formula	space group	case	functional	mean isomer shift against CaSnO3 or SnO2 [mm/s]
orthorhombic SnSr6Si2	Immm	recoil-free γ-ray resonance absorption by tin-119	r2SCAN	1.98
AgSn3Se4	Cmmm	119Sn Mössbauer spectrum	r²SCAN+rVV10	3.38
tetragonal Sn4CuIr3Ca2	P-4m2	recoil-free γ-ray resonance absorption by tin-119	r2SCAN	1.59
Ni3TiSn2(PO4)6	R3	119Sn Mössbauer spectrum	r2SCAN	0.00
Sr4AlSn8	Pmm2	119Sn Mössbauer spectrum	r2SCAN	2.28